Simulation summary

compound & space group & functional & unit cell volume (Z = 4) [Å³] \\
\hline
HgGeSb$_2$ & Cmmm, orthorhombic & r²SCAN+rVV10 & 526.7 \\